Simulation summary

Q: What does MACE-MPA-0 (machine-learned potential) give for a (001) slab of tetragonal intermetallic Au2Cu (space group I4/mmm) (thickness t = 21.9 Å)?
A: The γ_surf is 0.7 J m-2.

Task: estimate the HSE06 hybrid DFT result for rhombohedral Al4BAs3P2 (space group R3m) (remark: doubtful: it includes the strain energy of another functional's geometry).
Answer: ΔH_f -0.4 eV atom⁻¹

Q: What does r2SCAN meta-GGA give for orthorhombic dysprosium copper sulfide (DyCuS2) (space group Pnma)?
A: The hole Fröhlich parameter α_h is 1.41, the h⁺ polaron binding energy is 47 meV, the polaron effective mass m_p* (holes) is 1.1 mₑ and the ⟨ħω_LO⟩ is 33 meV.

Q: What does r2SCAN meta-GGA give for tetragonal intermetallic MgIn15Sn4 (space group P4/mmm)?
A: The worst-axis resistivity scaling figure of merit ρ_0 × λ is 14.2 ×10⁻¹⁶ Ω m².

Q: What does r2SCAN+rVV10 give for monoclinic cesium lithium tin sulfide (CsLiSnS2) (space group C2/m)?
A: The abs(C_Q) for Li is 0.045 MHz, the highest Li NQR frequency is 0.023 MHz, the electric field gradient V_zz at Sn is -15.4 ×10²¹ V/m² and the Sn-site field-gradient asymmetry parameter is 0.25.

Q: What does PET-OMat-S (machine-learned potential) give for trigonal Pb6SSe4Te (space group P3m1) (remark: without LO-TO splitting)?
A: The top zone-centre optical mode is 190 1/cm.

Task: estimate the r2SCAN+rVV10 result for a film of orthorhombic IrGe (001) on cubic Laves phase PrPt2 (100).
Answer: interface separation energy 3.12 J m-2, shortest interatomic distance across the interface 2.43 Å and ΔΦ (IrGe relative to PrPt2) 1.88 eV

Q: What does r2SCAN meta-GGA give for cubic intermetallic Sc12Co6Zn (space group Im-3)?
A: The bulk elastic modulus is 73 GPa.